DFT (r2SCAN) predicts that monoclinic ordered Mg0.25Zn0.75O (space group Pm) has a cell volume V (8 atoms) of 94.46 Å³ and a volume per atom of 11.81 Å³.